[r2SCAN] SrRu4Sb12 (Im-3): E_form = -0.4 eV atom⁻¹
[PBEsol] Ti5Pb (Cmmm): E_form = -0.1 eV atom⁻¹
[r²SCAN with hybrid band edges] a-Y0.7Al0.3O1.5 gate dielectric on GaN (remark: a learned potential made the glass): valence band discontinuity ΔEv (positive if higher in GaN) = 1.152 eV
[PBEsol] Pt2Al3 (P-3m1) (remark: without LO-TO splitting): highest-frequency Γ mode without LO–TO splitting = 356 cm^-1
[r²SCAN+rVV10] K2Np2HfSe6 (C2/m): electron effective mass along b = 0.23 m_e, electron effective mass at 6° from the normal to the bc plane = 0.63 m_e, electron effective mass at 6° from the c axis = 1.4 m_e
[r²SCAN with HSE06 band edges] yttrium carbodiimide (R-3c), P(N) center (remark: further charges may be stable): zero-phonon energy for electron capture at a centre of charge +1 = 3.99 eV, dFC (electron capture, initial charge state +1) = 0.79 eV, average phonon energy ⟨ħω⟩ for electron trapping at a defect of charge +1 = 78 meV, lower bound on the electron–phonon coupling strength (Huang–Rhys S) for electron capture at defect charge +1 = 10.2, classical barrier height Eb for radiationless electron capture at defect charge +1 = 3.24 eV, photoluminescence peak energy for radiative recombination of a conduction-band electron with the defect in charge state +1 = 3.20 eV
[rVV10] Hf2TiSe6 (R-3), -3% biaxial strain in the (0001) plane (remark: without LO-TO splitting): highest-frequency Γ mode without LO–TO splitting = 246 cm^-1
[PBEsol] Ag2CuAsO4 (P1), Au(Ag) center (8-fold site), 1 in every 10 substituted: calculated energy gap between occupied and unoccupied states = 0.094 eV
[r2SCAN] NbCo3Ga2 (P4/mmm): ħω_p (intraband, unscreened) = 4.14 eV, smallest principal value of unscreened ħω_p = 2.77 eV, energy of the lowest plasmon mode = 19.34 eV, solar absorptance αs (opaque) = 45 %, daylight transmission at 10 nm thickness = 24 %, hyperbolic bandwidth = 0.00 eV
[r²SCAN+rVV10] I41/amd Sn(101) on Fdd2 Y3Ge5(010): work of separation = 1.42 J/m2, shortest interatomic distance across the interface = 2.76 Å, Φ(Sn) − Φ(Y3Ge5) = 0.449 eV
[r2SCAN] Eu3CmV4O16 (C222): energy above the convex hull = 0.0 meV/atom, crystal binding energy relative to isolated atoms = 6.13 eV atom⁻¹, crystal density = 5.75 g/cc, M_tot = 25 μB per formula unit, formation energy per atom including spin-orbit coupling = -3.036 eV atom⁻¹
[r2SCAN] Ca3Si2O7 (P21/c), at 300 K: third- to second-order force ratio F3/F2 in percent at classical thermal displacements = 15, percentage contribution of four-phonon processes to the scattering of heat-carrying phonons = 16, percentage of lattice thermal conductivity from wave-like tunnelling = 39